DFT results

We ran r2SCAN on YAlSi (I41md) and found that its ρ_calc is 3.93 g/cm^3, its formation energy ΔE_cp relative to the most competing phases is -11 meV atom⁻¹, its E_coh per atom is 4.80 eV/atom and its density of states at the Fermi energy is 0.07 per eV per atom.

We ran r2SCAN on cubic Cs2Po (Fm-3m) and found that its ρ_calc is 4.12 g/cm^3, its formation energy ΔE_cp relative to the most competing phases is -135 meV atom⁻¹ and its E_coh per atom is 2.30 eV/atom.

When tetragonal BiSc2Sb (P4/mmm) is calculated with PBEsol, the ρ_calc is 6.885 g/cm^3, the average distance from each atom to its closest neighbor is 2.938 Å, the average nearest-neighbor distance around Sb (CN = 6) is 2.938 Å and the average nearest-neighbor distance around Bi (CN = 6) is 2.938 Å.

We ran r²SCAN+U on cubic Al4ScMn3O12 (Im-3) and found that its ρ_calc is 4.67 g/cm^3 and its formation energy ΔE_cp relative to the most competing phases is 50 meV atom⁻¹.

When CsAuHg (Cmcm) is calculated with PBE, the ρ_calc is 7.25 g/cm^3 and the E_coh per atom is 1.55 eV/atom.

In the lab, K3Ta3O12B2 (P-62m) shows a density of 5.61 g/cm³ (single crystal, measured density). When hexagonal K3Ta3O12B2 (P-62m) is calculated with r2SCAN, the ρ_calc is 5.54 g/cm^3 and the E_coh per atom is 6.51 eV/atom.

When rhombohedral Al3Pd5MgSi (R3m) is calculated with r2SCAN, the ρ_calc is 7.71 g/cm^3, the E_coh per atom is 4.53 eV/atom and the density of states at the Fermi energy is 0.298 per eV per atom.

We ran r²SCAN+U on rhombohedral VCrO3 (R-3) and found that its ρ_calc is 5.05 g/cm^3 and its formation energy ΔE_cp relative to the most competing phases is -3 meV atom⁻¹.

When triclinic MnS4 (P1) is calculated with PBE, the ρ_calc is 2.15 g/cm^3, the formation energy ΔE_cp relative to the most competing phases is 6 meV atom⁻¹ and the E_coh per atom is 3.57 eV/atom.

We ran r²SCAN+U+rVV10 on orthorhombic ReCoO4 (Immm) and found that its ρ_calc is 8.06 g/cm^3 and its formation energy ΔE_cp relative to the most competing phases is 11 meV atom⁻¹.

We ran r2SCAN on monoclinic In5AlGa6As3Sb9 (Cm) and found that its ρ_calc is 5.430 g/cm^3, its average distance from each atom to its closest neighbor is 2.618 Å, its cell length a is 7.593 Å, its b-axis lattice constant is 13.15 Å, its cell parameter along the c axis is 14.55 Å and its lattice angle β of the conventional cell is 100.0 degrees.

When monoclinic SnKCsClF3 (C2/m) is calculated with r²SCAN+rVV10, the ρ_calc is 3.43 g/cm^3, the formation energy ΔE_cp relative to the most competing phases is 68 meV atom⁻¹ and the E_coh per atom is 3.87 eV/atom.